Simulation summary

| compound | symmetry | method | result |
|---|---|---|---|
| GaAlTe3 | R32, #155 | PET-OMAD-S (machine-learned potential) | unit cell volume (hexagonal axes, 30 atoms) 806.7 Å³; volume per atom 26.89 Å³ |
| Pt2FeAl | I4/mmm, #139 | DFT (r2SCAN) | unit cell volume 114.0 Å³; number of atoms in the cell 8 |
| NaSrInCl6 | P-31c, #163 | r2SCAN+rVV10 | unit cell volume 490.5 Å³; number of formula units Z 2 |
| Cu2GeSe3 | Pm, #6 | DFT (PBE) | unit cell volume 271.9 Å³; number of atoms in the cell 12; volume per atom 22.66 Å³ |
| CuInTe2 | R3m, #160 | DFT (PBE) | unit cell volume (hexagonal axes) 384.5 Å³; number of atoms in the cell 12 |
| RbMg4PAs2 | P4/mmm, #123 | AM05 | unit-cell volume 205.1 Å³; number of atoms in the cell 8 |
| Cu2HgGeTe2S2 | Fmm2, #42 | DFT (r2SCAN) | cell volume V 773.1 Å³; number of formula units Z 4 |
| TaWN2 | P3m1, #156 | PET-OMat-S (machine-learned potential) | unit cell volume 50.25 Å³; number of formula units Z 1 |
| Ge7Si | Amm2, #38 | DFT (PBE) | cell volume 375.9 Å³; number of formula units Z 2; volume per atom 23.49 Å³ |
| CdTe | - | SevenNet-0 (machine-learned potential) | volume of the unit cell 291.4 Å³; number of formula units Z 4 |
| Cs2AlGaH4 | Pm, #6 | DFT (r2SCAN) | volume of the conventional unit cell (8 atoms) 185.0 Å³; volume per atom 23.12 Å³ |
| NiPd5Zn4 | P4/mmm, #123 | DFT (r2SCAN) | cell volume 137.2 Å³; number of formula units Z 1 |
| ZrTi3N4 | Cmmm, #65 | DFT (r2SCAN) | volume of the unit cell 162.7 Å³; number of formula units Z 2; volume per atom 10.17 Å³ |
| TaNi2Al2Ge | I4/mmm, #139 | BEEF-vdW | unit-cell volume 329.9 Å³; number of formula units Z 4 |
| La2Au2Zn4InGa | C222, #21 | SevenNet-0 (machine-learned potential) | volume of the unit cell (20 atoms) 420.0 Å³ |
| Li4Ga2GeAs2 | I-4m2, #119 | DFT (r2SCAN) | unit-cell volume 319.3 Å³; number of atoms in the cell 18 |